Simulation summary

Crystal & Symmetry & System & Method & Remark & Result \\
\hline
wurtzite GaN & - & complex formed by nitrogen-site phosphorus and gallium-site carbon & HSE & C_Ga–P_N(+5) may not be converged; C_Ga–P_N can rearrange into a lower defect & net spin moment (charge +5) 0 μB \\
diamond cubic Si & Fd-3m & Sn on Si's site next to interstitial Cu & HSE & - & net spin moment (charge +1) 0 μB; net spin moment (charge 0) 1 μB \\
hexagonal La2O3 & P-3m1 & Al on La's site next to Al on La's site & HSE & some electrons of Al_La–Al_La(-2) may be the host's own & net spin moment (charge -2) 0 μB \\
polar orthorhombic HfO2 & Pca2_1 & complex formed by the hydrogen interstitial and oxygen-site fluorine & HSE & - & net spin moment (charge +2) 0 μB; net spin moment (charge 0) 0 μB; net spin moment (charge -2) 0 μB \\
zinc-blende InP & - & complex formed by an indium vacancy and phosphorus-site oxygen & HSE & O_P–v_In(+2) can rearrange into a lower defect; O_P–v_In can rearrange into a lower defect; the host may rearrange around O_P–v_In(+2) & net spin moment (charge +2) 0 μB \\
monoclinic ZrO2 & P2_1/c & complex formed by zirconium-site scandium and oxygen-site nitrogen & HSE & another spin is within 0.1 eV & net spin moment (charge +2) 0 μB \\